DFT results

Formula & Method & Remark & Vibrational entropy at 300 K [k_B per atom] & Zero-point energy [meV/atom] \\
\hline
amorphous (GeO₂)₀.₆₆₇(Ta₂O₅)₀.₃₃₃ & r²SCAN+rVV10 & a learned potential made the glass & 2.37 & 75.6 \\